1. SrZnGa2 [Cmcm]: PBEsol cell volume V (16 atoms) 329.1 Å³
2. RhPdP [P4/nmm]: SevenNet-l3i5 (machine-learned potential) unit cell volume (6 atoms) 87.97 Å³, volume per atom 14.66 Å³
3. ordered Ge₀.₁₂₅Si₀.₈₇₅ [R3, #146]: LDA unit cell volume (hexagonal axes, 24 atoms) 430.0 Å³, volume per atom 17.92 Å³
4. C₂H₈NO₃P [P2₁2₁2₁, #19]: r2SCAN+rVV10 volume of the unit cell (60 atoms) 506.4 Å³
5. MgCdHg8S8Se2 [C2]: optPBE-vdW cell volume 1103 Å³, number of atoms in the cell 40
6. RbF [P6₃/mmc, #194]: PBE cell volume (Z = 2) 114.2 Å³
7. NbAmO₄ [P2/c, #13]: r2SCAN cell volume 156.0 Å³, number of formula units Z 2
8. K₂RbF₃ [Immm, #71]: PBEsol cell volume V 250.3 Å³, number of formula units Z 2
9. HoK₂F₅ [Pnma, #62]: r2SCAN0 volume of the unit cell (Z = 4) 499.2 Å³
10. Pt₃Ti₅ [Cmmm, #65]: PET-MAD-S 1.6 (machine-learned potential) conventional cell volume (Z = 2) 252.9 Å³
11. SnMgSb₂ [Ima2, #46]: PBE unit cell volume 441.9 Å³, number of atoms in the cell 16
12. Ir₂LaSiAs [I4mm, #107]: r2SCAN cell volume (Z = 2) 180.2 Å³
13. ordered Si₀.₅Ge₀.₅O₂ [P2₁, #4]: rSCAN volume of the conventional unit cell (12 atoms) 184.0 Å³
14. GeSiC [I4₁md, #109]: r2SCAN conventional cell volume 169.1 Å³, number of atoms in the cell 12
15. ordered Hg₀.₅Cd₀.₅S [I-42d, #122]: r2SCAN+rVV10 volume of the conventional unit cell 405.0 Å³, number of atoms in the cell 16
16. CsHg2Bi2 [I4/mmm]: r2SCAN conventional cell volume (Z = 2) 360.9 Å³
17. InAlGaAs2Sb [Cm]: r2SCAN unit cell volume (Z = 4) 643.0 Å³, volume per atom 26.79 Å³
18. Ge₂SbGaTe₅ [P3m1, #156]: PBE+rVV10L volume of the conventional unit cell 255.1 Å³, number of formula units Z 1
19. GaAl₄P₂As₃ [Cm, #8]: r2SCAN cell volume 436.9 Å³, number of formula units Z 2
20. Cu₂CeBaCl₈ [P-3, #147]: r2SCAN+rVV10 unit cell volume (12 atoms) 302.4 Å³
21. GeIn₂S₂Te₂ [I-4m2, #119]: MACE-MPA-0 (machine-learned potential) unit cell volume (14 atoms) 372.5 Å³, volume per atom 26.60 Å³
22. BiAu₂Sr₂ [Immm, #71]: HSEsol unit cell volume 277.4 Å³, number of formula units Z 2
23. In₆S₇ [P2₁/m, #11]: r2SCAN unit cell volume (26 atoms) 609.2 Å³
24. Al₆CuRu [Fm-3m, #225]: PET-OMAD-S (machine-learned potential) volume of the unit cell (32 atoms) 455.7 Å³, volume per atom 14.24 Å³